1. Cr1 O2 (#60): r2SCAN+U unit-cell volume (Z = 4) 112.4 Å³
2. Cu4Fe2SiGeS8 (Pm): r2SCAN+rVV10 unit-cell volume 287.3 Å³, number of formula units Z 1
3. MgIn2O4 (Cmce): r2SCAN unit-cell volume (Z = 4) 342.5 Å³
4. C15 LuAl2: MACE-MPA-0 (machine-learned potential) unit-cell volume 464.7 Å³, number of formula units Z 8
5. Gd1 Pd3 S4 (#223): r2SCAN unit-cell volume 299.0 Å³, number of atoms in the cell 16
6. Pt3 S2 (#155): HSE06 unit-cell volume (hexagonal axes, Z = 3) 253.0 Å³, volume per atom 16.87 Å³
7. Ba2 Hg1 Mo1 O6 (#225): LDA unit-cell volume (40 atoms) 577.4 Å³
8. SnF3 (C2/m): HSE06+D3 unit-cell volume 206.3 Å³, number of formula units Z 4
9. Pt (#225): r2SCAN+rVV10 unit-cell volume 60.90 Å³, number of atoms in the cell 4, volume per atom 15.23 Å³
10. Ag1 As1 Cu2 Se4 (#121): HSE06 unit-cell volume (16 atoms) 368.5 Å³
11. half-Heusler ScNiSb: MACE-MPA-0 (machine-learned potential) unit-cell volume (Z = 4) 228.0 Å³
12. Hg4 S2 Se1 Te1 (#25): Stillinger-Weber (force field) unit-cell volume 222.4 Å³, number of atoms in the cell 8
13. K2B4O5(OH)4·H2O (#2): r2SCAN unit-cell volume (Z = 2) 446.6 Å³, volume per atom 10.15 Å³
14. Ga1 Ge1 Sm1 (#109): r2SCAN unit-cell volume (12 atoms) 256.2 Å³
15. Cd2 F6 Pb1 (#139): PBEsol unit-cell volume 262.3 Å³, number of atoms in the cell 18, volume per atom 14.57 Å³
16. Rh6 Sn1 Tc1 (#123): r2SCAN unit-cell volume (8 atoms) 115.4 Å³